monoclinic GaAlO3 (space group C2/m)
functional: r2SCAN meta-GGA
fixed-lattice el-ph contribution to dE_g/dT at 300 K: -0.57 meV/K
fixed-lattice el-ph contribution to ΔE_g(ZPR): -579 meV
fixed-lattice el-ph ΔE_g(300 K) including ZPR: -660 meV

ordered ZnTe0.25Se0.75 (space group P-43m, no. 215)
functional: r2SCAN meta-GGA
dE_g/dT due to thermal expansion at 300 K: -0.06 meV/K
thermal-expansion term of the zero-point band-gap renormalisation: -11 meV
thermal expansion contribution to the band gap renormalization at 300 K (including zero-point expansion): -22 meV

chalcopyrite CuAlSe2 (space group I-42d)
functional: r2SCAN meta-GGA
fixed-lattice el-ph contribution to dE_g/dT at 300 K: -0.20 meV/K
fixed-lattice el-ph contribution to ΔE_g(ZPR): -54 meV
fixed-lattice el-ph ΔE_g(300 K) including ZPR: -90 meV

Hf3CeO8 (space group P1, no. 1)
functional: r2SCAN meta-GGA
fixed-lattice el-ph contribution to dE_g/dT at 300 K: -0.41 meV/K
fixed-lattice el-ph contribution to ΔE_g(ZPR): -783 meV
fixed-lattice el-ph ΔE_g(300 K) including ZPR: -860 meV

ordered GaSb0.75As0.25 (space group I-42m, no. 121)
functional: r2SCAN meta-GGA
temperature coefficient of the band gap at 300 K: -0.33 meV/K
zero-point renormalization of the band gap: -45 meV
band-gap renormalisation ΔE_g at T = 300 K: -112 meV
band gap shift ΔE_g at 300 K relative to 0 K: -67 meV
mean optical dielectric constant: 14.50
experiment: GaSb0.75As0.25 (alloy): electronic permittivity 12.1 (film, 77 K, spectral thermal emittance)

geikielite (MgTiO3) (space group R-3)
functional: r2SCAN meta-GGA
fixed-lattice el-ph contribution to dE_g/dT at 300 K: -0.65 meV/K
fixed-lattice el-ph contribution to ΔE_g(ZPR): -794 meV
fixed-lattice el-ph ΔE_g(300 K) including ZPR: -885 meV

α-quartz SiO2 (space group P3_221, no. 154)
functional: r2SCAN meta-GGA
fixed-lattice el-ph contribution to dE_g/dT at 300 K: -0.74 meV/K
fixed-lattice el-ph contribution to ΔE_g(ZPR): -714 meV
fixed-lattice el-ph ΔE_g(300 K) including ZPR: -836 meV

ordered Mg0.125Cd0.875Te (space group F-43m, no. 216)
functional: r2SCAN meta-GGA
dE_g/dT due to thermal expansion at 300 K: -0.05 meV/K
thermal-expansion term of the zero-point band-gap renormalisation: -10 meV
thermal expansion contribution to the band gap renormalization at 300 K (including zero-point expansion): -17 meV